{"formula": "La₃CuSnSe₇", "sg": "P6₃", "case": "copper vacancy", "xc": "r2SCAN+rVV10 with HSE06 band edges", "remark": "further charges may be stable", "acceptor level (0/−1) above Ev [eV]": 0.16, "acceptor level (0/−1) below Ec [eV]": 2.02}